Computed values

ferroelectric LiNbO3 was studied in r2SCAN, where its energy of the self-trapped electron level below the conduction band edge equals 0.99 eV, its self-trapping energy EST for electrons equals 0.37 eV and its Nb-centered electron polaron level depth equals 0.99 eV.